Computed values

Sc$_3$Hf$_4$ZrN$_8$ [R-3m, no. 166]
functional: r2SCAN
energy above hull: 10 meV/atom
cohesive energy: 7.16 eV/atom
states at Fermi level: 0.24 per eV per atom
unenhanced Sommerfeld coefficient: 9.0 mJ/(mol K²)
density: 9.45 g/cm³
formation energy with spin-orbit coupling: -2.063 eV/atom